Calculated properties

SiSn (P3m1) by GFN1-xTB (tight binding) → cell volume 163.4 Å³, number of atoms in the cell 6
NbCo3 (Pmmn) by DFT-PBEsol → conventional cell volume (Z = 2) 93.67 Å³, volume per atom 11.71 Å³
Zr2Pd9In (I4mm) by DFT-r2SCAN → unit cell volume 385.0 Å³, number of formula units Z 2
KInCl4 (Pnna) by r²SCAN+rVV10 → unit cell volume 709.4 Å³, number of formula units Z 4
Ba2LaFeO6 (Fm-3m) by r²SCAN+U → unit cell volume 593.6 Å³, number of atoms in the cell 40
La2YRh3C6 (C2) by SevenNet-l3i5 (machine-learned potential) → unit cell volume 352.3 Å³, number of atoms in the cell 24, volume per atom 14.68 Å³
Na2GeSeTe (P21/m) by DFT-PBEsol → unit cell volume 287.8 Å³, number of formula units Z 2
ZnIn2S2Te2 (P1) by DFT-r2SCAN → unit-cell volume (Z = 1) 204.4 Å³
elpasolite Cs2LiYCl6 (Fm-3m) by r²SCAN+rVV10 → cell volume (40 atoms) 1120 Å³
RaMg2As2 (P-3m1) by r²SCAN+rVV10 → volume of the conventional unit cell (Z = 1) 139.2 Å³
SrLi2SiSSe3 (Cm) by DFT-PBEsol → unit cell volume 354.2 Å³, number of atoms in the cell 16
CaYNi4Si4 (P4/mmm) by DFT-r2SCAN → volume of the conventional unit cell 149.4 Å³, number of formula units Z 1